DFT results

[PBEsol] MgAg2SiSSe3 (Cm): unit cell volume = 378.0 Å³, number of formula units Z = 2
[PBEsol] Ca2CoO3 (Immm): unit cell volume (Z = 2) = 141.9 Å³
[PBEsol] CaPd2AsP3 (Imm2): unit cell volume = 272.4 Å³, number of atoms in the cell = 14, volume per atom = 19.45 Å³
[r²SCAN] ScAgC (P4/mmm): unit cell volume = 1095 Å³, number of atoms in the cell = 75
[SevenNet-l3i5 (machine-learned potential)] C15 TaV2: unit cell volume (Z = 8) = 363.8 Å³
[rev-vdW-DF2] Mn2SbCl (P4mm): unit cell volume (Z = 1) = 89.56 Å³
[r²SCAN] Ga2Al (P4/mmm): unit cell volume (3 atoms) = 53.40 Å³
[HSE06+D3(BJ)] C3H5Br5NNb (Pna2_1): unit cell volume (60 atoms) = 1145 Å³
[r²SCAN] CaZnGa2Al (F222): unit cell volume (20 atoms) = 381.5 Å³, volume per atom = 19.07 Å³
[PBEsol] InGaPAs (Pm): unit cell volume = 191.6 Å³, number of formula units Z = 2
[PBEsol] lutetium oxide (R-3c): unit cell volume (hexagonal axes, Z = 6) = 402.7 Å³, volume per atom = 13.42 Å³
[SevenNet-0 (machine-learned potential)] CeOTe (F-43m): unit cell volume = 301.6 Å³, number of atoms in the cell = 12, volume per atom = 25.13 Å³
[r2SCAN+rVV10] CdAl2SiAs4 (I-4): unit cell volume (Z = 2) = 370.9 Å³, volume per atom = 23.18 Å³
[r²SCAN] half-Heusler ScNiSb (F-43m): unit cell volume (12 atoms) = 224.5 Å³
[PET-OMat-S (machine-learned potential)] Cs3LiMoWO8 (P3m1): unit cell volume = 308.9 Å³, number of formula units Z = 1, volume per atom = 22.07 Å³
[PBEsol] MnCo2Zn (R-3m) (remark: not the ground state; doubtful): unit cell volume (hexagonal axes, 12 atoms) = 133.1 Å³
[r2SCAN+rVV10] B2CN2 (Pm): unit cell volume (20 atoms) = 176.2 Å³
[PW91] silver indium selenide (I4/mcm): unit cell volume (Z = 4) = 390.3 Å³, volume per atom = 24.40 Å³
[SevenNet-0 (machine-learned potential)] VW2 (I4/mmm): unit cell volume = 91.44 Å³, number of formula units Z = 2
[HSE06] zinc-blende SiGe (F-43m): unit cell volume = 170.5 Å³, number of formula units Z = 4
[r2SCAN+rVV10] PtSb15Si16Te48 (P1): unit cell volume = 2568 Å³, number of atoms in the cell = 80
[r2SCAN+D4] alpha-iodic acid: unit cell volume (Z = 4) = 252.4 Å³
[PBE] InAlO3 (C2/m): unit cell volume (Z = 4) = 225.4 Å³, volume per atom = 11.27 Å³
[PBE+D3] LiAlPI (P63mc): unit cell volume (Z = 2) = 209.7 Å³